First-principles data

## Al1 Cu4 Si1 in Cmcm, #63
DFT-r2SCAN results
ε_2 at 3 eV excluding the intraband (Drude) term: 9.6
ε_2 at 5 eV excluding the intraband (Drude) term: 7.3

## Ga6 Hf1 Y1 in P4/mmm, #123
DFT-r2SCAN results
ε_2 at 0.5 eV excluding the intraband (Drude) term: 142
ε_2 at 0.75 eV excluding the intraband (Drude) term: 63
ε_2 at 1 eV excluding the intraband (Drude) term: 32
ε_2 at 1.25 eV excluding the intraband (Drude) term: 21
ε_2 at 1.5 eV excluding the intraband (Drude) term: 20
ε_2 at 2 eV excluding the intraband (Drude) term: 29

## Ag5 Au5 Mg2 in C2/m, #12
DFT-r2SCAN results
ε_2 at 0.5 eV excluding the intraband (Drude) term: 133
ε_2 at 0.75 eV excluding the intraband (Drude) term: 60
ε_2 at 1 eV excluding the intraband (Drude) term: 25
ε_2 at 1.25 eV excluding the intraband (Drude) term: 13
ε_2 at 1.5 eV excluding the intraband (Drude) term: 7.7
ε_2 at 2 eV excluding the intraband (Drude) term: 4.1

## ordered RuGa₀.₇₅Al₀.₂₅ in Pmmm, #47
DFT-r2SCAN results
ε_2 at 0.5 eV excluding the intraband (Drude) term: 42
ε_2 at 0.75 eV excluding the intraband (Drude) term: 12
ε_2 at 1 eV excluding the intraband (Drude) term: 5.4
ε_2 at 1.25 eV excluding the intraband (Drude) term: 2.9
ε_2 at 1.5 eV excluding the intraband (Drude) term: 1.8
ε_2 at 2 eV excluding the intraband (Drude) term: 3.4

## cubic Laves phase dysprosium dialuminide
DFT-r2SCAN results
ε_2 at 3 eV excluding the intraband (Drude) term: 16
ε_2 at 5 eV excluding the intraband (Drude) term: 6.3

## Au2 Ca1 Zn5 in Immm, #71
DFT-r2SCAN results
ε_2 at 3 eV excluding the intraband (Drude) term: 6.4
ε_2 at 5 eV excluding the intraband (Drude) term: 5.0

## BaMg6Sn4 in P-6m2
DFT-r2SCAN results
ε_2 at 3 eV excluding the intraband (Drude) term: 22
ε_2 at 5 eV excluding the intraband (Drude) term: 3.6

## MoRu3 in Imm2
DFT-r2SCAN results
ε_2 at 3 eV excluding the intraband (Drude) term: 33
ε_2 at 5 eV excluding the intraband (Drude) term: 13

## La2 Rh1 Se1 in R3̄m, #166
r²SCAN+rVV10 results
ε_2 at 0.5 eV excluding the intraband (Drude) term: 4.9
ε_2 at 0.75 eV excluding the intraband (Drude) term: 7.7
ε_2 at 1 eV excluding the intraband (Drude) term: 7.5
ε_2 at 1.25 eV excluding the intraband (Drude) term: 4.4
ε_2 at 1.5 eV excluding the intraband (Drude) term: 11
ε_2 at 2 eV excluding the intraband (Drude) term: 8.1

## Cu2 La2 Sc1 in P4/mbm, #127
DFT-r2SCAN results
ε_2 at 3 eV excluding the intraband (Drude) term: 10
ε_2 at 5 eV excluding the intraband (Drude) term: 4.5

## Al1 Ge1 W1 in F222, #22
DFT-r2SCAN results
ε_2 at 0.5 eV excluding the intraband (Drude) term: 20
ε_2 at 0.75 eV excluding the intraband (Drude) term: 7.3
ε_2 at 1 eV excluding the intraband (Drude) term: 5.0
ε_2 at 1.25 eV excluding the intraband (Drude) term: 6.0
ε_2 at 1.5 eV excluding the intraband (Drude) term: 11
ε_2 at 2 eV excluding the intraband (Drude) term: 23

## Ba1 Cu1 F6 in R3̄m, #166
DFT-r2SCAN results
ε_2 at 3 eV excluding the intraband (Drude) term: 2.1
ε_2 at 5 eV excluding the intraband (Drude) term: 0.74

## Cr2FeB2 in Immm
DFT-r2SCAN results
ε_2 at 3 eV excluding the intraband (Drude) term: 20
ε_2 at 5 eV excluding the intraband (Drude) term: 10

## Cu2 Pd8 Si1 in C2/m, #12
DFT-r2SCAN results
ε_2 at 0.5 eV excluding the intraband (Drude) term: 77
ε_2 at 0.75 eV excluding the intraband (Drude) term: 55
ε_2 at 1 eV excluding the intraband (Drude) term: 41
ε_2 at 1.25 eV excluding the intraband (Drude) term: 35
ε_2 at 1.5 eV excluding the intraband (Drude) term: 29
ε_2 at 2 eV excluding the intraband (Drude) term: 21

## Ga1 Ta1 Y1 in P4/nmm, #129
DFT-r2SCAN results
ε_2 at 0.5 eV excluding the intraband (Drude) term: 30
ε_2 at 0.75 eV excluding the intraband (Drude) term: 27
ε_2 at 1 eV excluding the intraband (Drude) term: 24
ε_2 at 1.25 eV excluding the intraband (Drude) term: 24
ε_2 at 1.5 eV excluding the intraband (Drude) term: 30
ε_2 at 2 eV excluding the intraband (Drude) term: 18

## Ba2 Cu1 Pt3 Zn4 in P4̄m2, #115
DFT-r2SCAN results
ε_2 at 3 eV excluding the intraband (Drude) term: 9.9
ε_2 at 5 eV excluding the intraband (Drude) term: 4.3